Calculated properties

Within MACE-MPA-0+D3(BJ) (machine-learned potential), Sr2CdI6 (space group P-31m) is found to have a cell volume per atom of 41.8 Å^3/atom.
Ti15IrO32 (space group No. 5) was studied in r2SCAN+U (remark: the magnetic order is undecided), where its highest magnetic moment on any atom equals 0.44 μB, its volume magnetization μ_0M equals 0.02 T and its ferromagnetic stabilization energy relative to the lowest competing magnetic order equals 0.0 meV per magnetic atom.
NiPt (space group P4/nmm) was studied in DFT-r2SCAN, where its mean net atomic charge of Ni from Bader analysis equals 0.24 e and its mean net atomic charge of Pt from Bader analysis equals -0.24 e.
CsCrGe2Br8 (space group No. 147) was studied in r2SCAN+U+rVV10 shifted to the HSE06 gap, where its n_o(589 nm) equals 2.29 and its index of refraction along c at a wavelength of 589 nm equals 2.20.
Within r2SCAN+rVV10, Tl2In2TeSe3 (space group No. 42) is found to have a c-axis electron effective mass of 0.43 m_e, an electron effective mass along [010] of 0.47 m_e and an effective electron mass in the a direction of 0.52 m_e.
PbAs2Te4 (space group No. 166) was studied in DFT-HSE06, where its computed direct band gap equals 0.903 eV.
Within DFT-PBEsol, Ga5PAsSb3 (space group R3m) (+0.8% biaxial strain in the (10-10) plane) is found to have a lowest optical phonon frequency at Γ (imaginary shown as negative) of 34.62 1/cm.
Within r2SCAN+rVV10, inverse perovskite Ti3AlN(111) deposited on cubic YB6(111) is found to have an interface separation energy of 4.44 J m⁻², a shortest interatomic distance across the interface of 2.34 Å and a contact potential difference Φ(film) − Φ(substrate) of 0.39 eV.
KLi2AcCl6 (space group No. 146) was studied in r2SCAN+rVV10, where its n(K 3p) per atom summed over filled states equals 6.0, its mean energy of the filled potassium 3p states measured from the valence band edge equals -11.08 eV, its n(Ac 6d) per atom summed over filled states equals 1.5, its n(Ac 5f) per atom summed over filled states equals 0.4, its mean energy of the filled actinium 5f states measured from the valence band edge equals -1.33 eV and its n(Cl 3p) per atom summed over filled states equals 5.6.
Er2O2Se (space group No. 164) was studied in DFT-r2SCAN (remark: 4f levels left out), where its pressure derivative of the band gap equals 11.9 meV/GPa, its computed band-gap deformation potential dE_g/d ln V equals -1.51 eV, its computed V(∂E_g^dir/∂V) equals -3.27 eV and its bulk modulus of elasticity equals 127 GPa.
Within DFT-PBEsol, MgTaAu2 (space group No. 139) is found to have a Poisson's ratio from the Hill-averaged bulk and shear moduli of 0.379, an ab-plane unscreened plasma frequency of 4.883 eV, an intraband plasma frequency ω_p (E ∥ c) of 4.895 eV, a resistivity–mean free path product in the basal plane of 11.50 10⁻¹⁶ Ω m² and an out-of-plane (c-axis) ρλ product of 11.41 10⁻¹⁶ Ω m².
BeSiSb2 (space group No. 122) was studied in r2SCAN+rVV10 and r2SCAN, where its elastic modulus c11 equals 109 GPa, its elastic modulus c12 equals 42.9 GPa, its elastic modulus c13 equals 41.6 GPa, its elastic modulus c33 equals 109 GPa, its elastic modulus c44 equals 54.7 GPa and its elastic modulus c66 equals 55.5 GPa.
Within DFT-r2SCAN, Sc4Ru7Ge6 (space group No. 229) is found to have a reflectivity at 450 nm of 51 %, a reflectivity at 550 nm of 53 %, a reflectivity at 633 nm of 52 % and a reflectivity at 650 nm of 53 %.
NaFe(PO4)F (space group Pbcn) was studied in r2SCAN+U shifted to the HSE06 gap, where its long-wavelength limit of the optical refractive index n_∞ equals 1.66, its high-frequency dielectric constant ε_∞ equals 2.77, its index of refraction at 589 nm equals 1.70, its birefringence in the long-wavelength limit equals 0.011, its optical birefringence at 589 nm equals 0.013 and its Abbe number (ν_d) equals 21.
Within r2SCAN with HSE06 band edges, substitutional oxygen on the nitrogen site (O_N) in CaMg3GeN4 (space group No. 8) (2a site (0.73, 0, 0.33), in equilibrium with the host's decomposition products) (remark: further charges may be stable) is found to have a defect formation energy at the valence band maximum (q = -1) of 3.96 eV.
Within DFT-r2SCAN, Ni2PdPt5 (space group No. 1) is found to have a net magnetization of 0.50 Bohr magnetons per atom.
V2MoTe6 (space group No. 12) was studied in r2SCAN+rVV10, where its V–neighbour distance averaged over the 8 closest atoms equals 2.802 Å.
Cs2BaPu2O7 (space group No. 139) was studied in r2SCAN shifted to the HSE06 gap, where its long-wavelength limit of the optical refractive index n_∞ equals 2.04, its high-frequency dielectric constant ε_∞ equals 4.18, its index of refraction at 589 nm equals 2.12, its birefringence in the long-wavelength limit equals 0.083, its optical birefringence at 589 nm equals 0.090 and its Abbe number (ν_d) equals 16.
Within DFT-PBEsol, Mn12Ge5 (space group No. 155) (remark: doubtful) is found to have a cell volume per atom of 12.0 Å^3/atom.
Y4CoAu3 (space group P4/mmm) was studied in DFT-r2SCAN, where its volume-specific absorption cross-section σ_abs/V of a small sphere in H₂O (400–700 nm) equals 24 μm²/μm³ and its volume-specific absorption cross-section σ_abs/V of a small sphere in H₂O (700–1350 nm) equals 8.4 μm²/μm³.
Within r2SCAN with HSE06 band edges, an interstitial hydrogen atom (H_i) in SrLa2S2F4 (space group No. 139) (growth conditions most conducive to defect formation) is found to have a defect formation energy at mid-gap of 1.21 eV.
SnP2Se3S3 (space group No. 146) was studied in DFT-HSE06, where its computed direct band gap equals 1.68 eV, its computed E_g (with SOC) equals 1.51 eV and its computed spin-orbit-corrected direct band-gap energy equals 1.56 eV.
Within r2SCAN+rVV10, the (01-15) facet of As2SeS2 (space group No. 166) (remark: perhaps lowered by a distortion) is found to have a specific surface energy of 0.23 J m⁻².
Within r2SCAN with HSE06's opening, an a-SiO2/mostly crystalline HfO2 interface with a 75/25 Ho/Gd mixed-oxide layer (remark: a learned potential made the glass; 4f levels left out) is found to have a computed slab energy gap (E_c − E_v) of 4.994 eV.
Within r2SCAN+U, NaTlPuCl6 (space group No. 163) is found to have an average atomic basin volume of sodium from Bader analysis of 9.3 Å³, an average atomic basin volume of thallium from Bader analysis of 33.9 Å³, an average atomic basin volume of plutonium from Bader analysis of 18.1 Å³ and an average atomic basin volume of chlorine from Bader analysis of 36.2 Å³.
AlAs(001) with an Yb overlayer was studied in DFT-r2SCAN, where its specific interfacial energy equals -1.58 J m⁻².
Within DFT-r2SCAN, La2RhPd3Sn4 (space group P-4m2) is found to have a lightness (L*) of 77, a CIELAB a* of -1, a b* coordinate in CIELAB colour space of 16 and a C* of 16.
Within r2SCAN-L, Mo4Si2CN (space group P-3m1) is found to have a cell volume per atom of 12.7 Å^3/atom.
Within phonons at Γ and the response to a field (r2SCAN), ordered RbTe0.5S0.5 (space group No. 62) is found to have a total (electronic + ionic) dielectric constant passed to AMSET of 9.0 and an effective polar phonon energy of 17 meV.
AgPu(PO4)2 (space group No. 2) was studied in r2SCAN+U, where its ΔE_hull equals 35 meV/atom and its ρ_calc equals 5.11 g/cc.
Zr5Fe4Ir (space group No. 123) was studied in DFT-r2SCAN, where its ħω_p equals 3.98 eV, its Fermi-surface rms average of v_F equals 3.75 ×10⁵ m/s, its ρ_0λ product equals 13.3 ×10⁻¹⁶ Ω m², its min. plasma freq. equals 2.12 eV, its highest plasma frequency ω_p in any direction equals 4.64 eV and its best-axis ρλ equals 9.97 ×10⁻¹⁶ Ω m².
P42/mnm V8N(110) on Fm-3m NiO(100) was studied in r2SCAN+rVV10 with HSE06 band edges (remark: this method failed a lab check: a barrier's change between two metals on one substrate), where its φ_Bn equals 2.40 eV and its φ_Bp equals 2.23 eV.